Calculated properties

Compound	Space group	System	Method	Remark	Result	expt.
Ti2CrIr2CuGa2	P-4m2	P-4m2 order with 100% unlike pairs	PBEsol+DMFT	-	Sommerfeld constant 53.768 mJ/(mol K²)	-
Pr2MgNi2	No. 127	-	r2SCAN	-	vibrational entropy at 50 K 31.5 J/(mol K); vibrational entropy at 100 K 86.0 J/(mol K); vibrational entropy at 200 K 161.5 J/(mol K); vibrational entropy at 298 K 209.0 J/(mol K); vibrational entropy at 600 K 294.5 J/(mol K); vibrational entropy at 1000 K 358.0 J/(mol K)	-
SrCaAgBi	No. 216	-	r2SCAN	-	lowest zone-center optical phonon frequency (negative if imaginary) 56.28 1/cm; mean linear thermal expansivity at 300 K 20.16 ppm/K; Grüneisen constant γ at 300 K 1.653; heat capacity at 300 K under constant pressure 100.92 J/(mol K); entropy at 298.15 K 197.12 J/(mol K)	-
67.5HfO2–20.5Nb2O5–11.9Y2O3 glass (mol%)	-	-	r2SCAN+rVV10	a learned potential made the glass	phonon entropy at 300 K 2.41 k_B per atom; zero-point energy per atom 68.3 meV per atom	-
VWP2	No. 26	-	PBEsol+DMFT	-	Sommerfeld constant 6.412 mJ/(mol K²)	-
Sr2Pt3Al5	No. 36	-	r2SCAN	-	energy above hull (E_hull) 139 meV per atom; cohesive energy (E_coh) 4.68 eV per atom; total DOS at the Fermi energy 0.46 per eV per atom; Sommerfeld constant without mass enhancement 10.9 mJ/(mol K²); D_calc 7.51 g/cm³; formation energy with SOC -0.809 eV per atom	-
Cu2C3S3	No. 2	-	r2SCAN	-	isochoric molar heat capacity at 50 K 35.2 J/(mol K); isochoric molar heat capacity at 100 K 70.4 J/(mol K); isochoric molar heat capacity at 200 K 114.4 J/(mol K); isochoric molar heat capacity at 298 K 138.4 J/(mol K); isochoric molar heat capacity at 600 K 172.8 J/(mol K); isochoric molar heat capacity at 1000 K 188.0 J/(mol K)	-
Hf4AgN2	Cmcm	-	r2SCAN	-	energy above hull (E_hull) 60 meV per atom; cohesive energy (E_coh) 6.53 eV per atom; total DOS at the Fermi energy 0.31 per eV per atom; Sommerfeld constant without mass enhancement 5.18 mJ/(mol K²); D_calc 13.1 g/cm³; formation energy with SOC -1.119 eV per atom	-
Mo2GaC MAX phase	No. 194	-	PBEsol+DMFT	-	Sommerfeld constant 6.076 mJ/(mol K²)	-
Mg2CuGa2	C2/m	-	r2SCAN	-	energy above hull (E_hull) 39 meV per atom; cohesive energy (E_coh) 2.76 eV per atom; total DOS at the Fermi energy 0.33 per eV per atom; Sommerfeld constant without mass enhancement 3.95 mJ/(mol K²); D_calc 4.77 g/cm³	-
Ba5PbI4	No. 87	-	r2SCAN+rVV10	-	energy above hull (E_hull) 0.0 meV per atom; cohesive energy (E_coh) 3.52 eV per atom; total DOS at the Fermi energy 0.44 per eV per atom; Sommerfeld constant without mass enhancement 10.4 mJ/(mol K²); D_calc 5.37 g/cm³; formation energy with SOC -1.509 eV per atom	-
ZrPd7As2	No. 139	-	r2SCAN	-	energy above hull (E_hull) 12 meV per atom; cohesive energy (E_coh) 4.58 eV per atom; total DOS at the Fermi energy 0.45 per eV per atom; Sommerfeld constant without mass enhancement 10.6 mJ/(mol K²); D_calc 9.92 g/cm³	-
Co3Pt2	No. 164	biaxially strained by +1.5% in the (0001) plane, cell otherwise fixed	PBEsol+DMFT	-	Sommerfeld constant 99.05 mJ/(mol K²)	-
TaNbB4	No. 51	superlattice with 2/2 periodicity	PBEsol+DMFT	-	Sommerfeld constant 4.920 mJ/(mol K²)	-
rutile niobium dioxide (NbO2)	No. 136	-	PBEsol+DMFT	-	Sommerfeld constant 4.245 mJ/(mol K²)	-
VFeIrNi	No. 47	-	PBEsol+DMFT	-	Sommerfeld constant 15.680 mJ/(mol K²)	-
Cu11Sb3	-	-	r2SCAN	-	relative volume change upon formation from the pure elements -11.3 %; heat of formation (ΔH_form) 114.8 kJ/mol; signed distance to the convex hull of competing phases (negative if stable) 115 kJ/mol	-
CaNi	No. 194	-	PBEsol+DMFT	doubtful: the k-mesh, or the interpolation on it, may be too coarse	Sommerfeld constant 3.802 mJ/(mol K²)	-
holmium orthovanadate (HoVO4)	No. 141	-	r2SCAN, harmonic	-	upper-to-lower edge frequency ratio of the lowest phonon band gap (r2SCAN, 1 if no gap) 1.51; zero-point vibrational energy (ZPVE) from the r2SCAN meta-GGA 71.9 meV per atom; lattice vibrational entropy (r2SCAN, T = 298 K) 120.6 J/(mol K)	-
FeIn2PuO8	No. 65	-	r2SCAN+U	-	isochoric molar heat capacity at 50 K 41 J/(mol K); isochoric molar heat capacity at 100 K 104 J/(mol K); isochoric molar heat capacity at 200 K 193 J/(mol K); isochoric molar heat capacity at 298 K 238 J/(mol K); isochoric molar heat capacity at 600 K 281 J/(mol K); isochoric molar heat capacity at 1000 K 293 J/(mol K)	-
scheelite-type SrZnF4	-	-	r2SCAN	-	isochoric molar heat capacity at 50 K 34.2 J/(mol K); isochoric molar heat capacity at 100 K 74.4 J/(mol K); isochoric molar heat capacity at 200 K 115.8 J/(mol K); isochoric molar heat capacity at 298 K 132.0 J/(mol K); isochoric molar heat capacity at 600 K 144.6 J/(mol K); isochoric molar heat capacity at 1000 K 147.6 J/(mol K)	-
BaPt2In3	No. 12	-	r2SCAN	-	energy above hull (E_hull) 47 meV per atom; cohesive energy (E_coh) 4.15 eV per atom; total DOS at the Fermi energy 0.39 per eV per atom; Sommerfeld constant without mass enhancement 5.46 mJ/(mol K²); D_calc 10.04 g/cm³; formation energy with SOC -0.696 eV per atom	-
Pt3MoSe2Te6	No. 156	-	PBEsol+DMFT	-	Sommerfeld constant 11.14 mJ/(mol K²)	-
CuZn2AlTe4	No. 121	-	r2SCAN+rVV10	-	vibrational entropy at 50 K 48.8 J/(mol K); vibrational entropy at 100 K 124.8 J/(mol K); vibrational entropy at 200 K 236.8 J/(mol K); vibrational entropy at 298 K 310.4 J/(mol K); vibrational entropy at 600 K 445.6 J/(mol K); vibrational entropy at 1000 K 547.2 J/(mol K)	-
KZn(CO3)F	P-6c2	-	r2SCAN	-	vibrational entropy at 50 K 13.3 J/(mol K); vibrational entropy at 100 K 46.9 J/(mol K); vibrational entropy at 200 K 109.2 J/(mol K); vibrational entropy at 298 K 155.4 J/(mol K); vibrational entropy at 600 K 252.7 J/(mol K); vibrational entropy at 1000 K 333.9 J/(mol K)	-
NiPt3Zn	C2/m	-	r2SCAN	-	energy above hull (E_hull) 74 meV per atom; cohesive energy (E_coh) 4.89 eV per atom; total DOS at the Fermi energy 0.69 per eV per atom; Sommerfeld constant without mass enhancement 8.15 mJ/(mol K²); D_calc 16.72 g/cm³; formation energy with SOC -0.238 eV per atom	-
α-GaPO4	P3121	-	r2SCAN	-	vibrational entropy at 50 K 8.4 J/(mol K); vibrational entropy at 100 K 28.2 J/(mol K); vibrational entropy at 200 K 67.8 J/(mol K); vibrational entropy at 298 K 101.4 J/(mol K); vibrational entropy at 600 K 180.0 J/(mol K); vibrational entropy at 1000 K 249.0 J/(mol K)	standard entropy 104 J/(mol K) (trigonal)
TiZrTa2Si2	I4mm	-	PBEsol+DMFT	-	Sommerfeld constant 7.446 mJ/(mol K²)	-
SrLa4Te6	No. 63	-	r2SCAN+rVV10	-	energy above hull (E_hull) 45 meV per atom; cohesive energy (E_coh) 4.93 eV per atom; total DOS at the Fermi energy 0.36 per eV per atom; Sommerfeld constant without mass enhancement 9.3 mJ/(mol K²); D_calc 5.87 g/cm³; formation energy with SOC -1.846 eV per atom	-
K4PdAs2	No. 166	(0001) slab, 9.2 Å thick film	PBEsol+DMFT	-	Sommerfeld constant 9.751 mJ/(mol K²)	-
SrScAu2Ga2	No. 164	-	r2SCAN	-	energy above hull (E_hull) 0.0 meV per atom; cohesive energy (E_coh) 3.87 eV per atom; total DOS at the Fermi energy 0.43 per eV per atom; Sommerfeld constant without mass enhancement 6.06 mJ/(mol K²); D_calc 8.52 g/cm³; formation energy with SOC -0.835 eV per atom	-
LaPdAgZn	No. 160	-	r2SCAN	-	energy above hull (E_hull) 63 meV per atom; cohesive energy (E_coh) 3.60 eV per atom; total DOS at the Fermi energy 0.53 per eV per atom; Sommerfeld constant without mass enhancement 4.96 mJ/(mol K²); D_calc 8.04 g/cm³	-